crystal & space group & functional & result \\
\hline
ScMgRhCu & F-43m & r2SCAN & per-atom electron population of the occupied Sc(3d) states 1.9; normalized first moment of the occupied Sc 3d projected density of states about EF -2.37 eV; per-atom electron population of the occupied Rh(4d) states 8.7; normalized first moment of the occupied Rh 4d projected density of states about EF -2.49 eV; per-atom electron population of the occupied Cu(3d) states 9.8; normalized first moment of the occupied Cu 3d projected density of states about EF -3.38 eV \\
Sc3Hf3MnSb2 & P-62m & r2SCAN & per-atom electron population of the occupied Sb(5s) states 1.5; normalized first moment of the occupied Sb 5s projected density of states about EF -10.05 eV; per-atom electron population of the occupied Sb(5p) states 3.9; normalized first moment of the occupied Sb 5p projected density of states about EF -3.28 eV \\
YPtGe2 & Immm & r2SCAN & per-atom electron population of the occupied Ge(4p) states 2.9; normalized first moment of the occupied Ge 4p projected density of states about EF -3.77 eV \\
Cs2Y2US6 & C2/m & r²SCAN+rVV10 & per-atom electron population of the occupied S(3p) states 4.8; occupied S 3p band center relative to the valence band maximum -2.65 eV \\
Tl4Bi3InS8 & R-3m & r²SCAN+rVV10 & per-atom electron population of the occupied In(5s) states 1.0; occupied In 5s band center relative to the valence band maximum -6.50 eV; per-atom electron population of the occupied In(5p) states 1.5; per-atom electron population of the occupied S(3p) states 4.6; occupied S 3p band center relative to the valence band maximum -2.84 eV \\
C9H16N2O4S & P2_1 & r²SCAN+rVV10 & per-atom electron population of the occupied N(2p) states 3.9; occupied N 2p band center relative to the valence band maximum -5.09 eV; per-atom electron population of the occupied S(3p) states 1.9; occupied S 3p band center relative to the valence band maximum -6.86 eV \\
CsAcMnSe3 & Cmcm & r²SCAN+rVV10 & per-atom electron population of the occupied Cs(5p) states 6.0; occupied Cs 5p band center relative to the valence band maximum -7.90 eV; per-atom electron population of the occupied Mn(3d) states 5.4; occupied Mn 3d band center relative to the valence band maximum -2.53 eV; per-atom electron population of the occupied Ac(6d) states 1.9; per-atom electron population of the occupied Ac(5f) states 0.5 \\
C40 TaSi2 & P6_422 & r2SCAN & per-atom electron population of the occupied Ta(5d) states 4.4; normalized first moment of the occupied Ta 5d projected density of states about EF -3.18 eV; per-atom electron population of the occupied Si(3p) states 2.7; normalized first moment of the occupied Si 3p projected density of states about EF -4.63 eV \\
Ba4BiInO8 & Cmmm & r2SCAN & per-atom electron population of the occupied Ba(5p) states 5.9; occupied Ba 5p band center relative to the valence band maximum -10.82 eV; per-atom electron population of the occupied Bi(6s) states 1.0; occupied Bi 6s band center relative to the valence band maximum -8.65 eV; per-atom electron population of the occupied Bi(6p) states 1.1; occupied Bi 6p band center relative to the valence band maximum -3.98 eV \\
sodalite-type Li4Al3Si3O12Cl & - & r2SCAN & per-atom electron population of the occupied Cl(3p) states 5.7; occupied Cl 3p band center relative to the valence band maximum -0.07 eV \\
La2PdCu & Amm2 & r2SCAN & per-atom electron population of the occupied Cu(3d) states 9.7; normalized first moment of the occupied Cu 3d projected density of states about EF -3.18 eV \\
Pd8Sn2Sb & Immm & r2SCAN & per-atom electron population of the occupied Sb(5s) states 1.6; normalized first moment of the occupied Sb 5s projected density of states about EF -10.31 eV; per-atom electron population of the occupied Sb(5p) states 3.2; normalized first moment of the occupied Sb 5p projected density of states about EF -4.62 eV \\
Ca2Pt3Ga4Sn & P-4m2 & r2SCAN & per-atom electron population of the occupied Sn(5s) states 1.2; normalized first moment of the occupied Sn 5s projected density of states about EF -8.08 eV; per-atom electron population of the occupied Sn(5p) states 2.8; normalized first moment of the occupied Sn 5p projected density of states about EF -4.00 eV \\
Ba2Zn4Ge3Bi & P-4m2 & r2SCAN & per-atom electron population of the occupied Ge(4p) states 3.9; normalized first moment of the occupied Ge 4p projected density of states about EF -2.50 eV; per-atom electron population of the occupied Bi(6s) states 1.9; normalized first moment of the occupied Bi 6s projected density of states about EF -11.28 eV; per-atom electron population of the occupied Bi(6p) states 4.0; normalized first moment of the occupied Bi 6p projected density of states about EF -3.25 eV \\
PrRhC2 & Amm2 & r2SCAN & per-atom electron population of the occupied Pr(5d) states 1.9; normalized first moment of the occupied Pr 5d projected density of states about EF -3.50 eV; per-atom electron population of the occupied Rh(4d) states 8.1; normalized first moment of the occupied Rh 4d projected density of states about EF -2.74 eV; per-atom electron population of the occupied C(2p) states 3.2; normalized first moment of the occupied C 2p projected density of states about EF -5.08 eV \\
Pd6PtSn12 & R-3 & r2SCAN & per-atom electron population of the occupied Pd(4d) states 9.3; normalized first moment of the occupied Pd 4d projected density of states about EF -3.69 eV; per-atom electron population of the occupied Pt(5d) states 9.0; normalized first moment of the occupied Pt 5d projected density of states about EF -3.79 eV; per-atom electron population of the occupied Sn(5s) states 1.5; normalized first moment of the occupied Sn 5s projected density of states about EF -7.29 eV \\